Computed values

crystal & method & valence offset (film less substrate) [eV] & conduction offset (film less substrate) [eV] \\
\hline
film of rhombohedral GeTe(11-20) on fluorite CaF$_2$(111) & r2SCAN+rVV10 with HSE06 band edges & 5.53 & -3.26 \\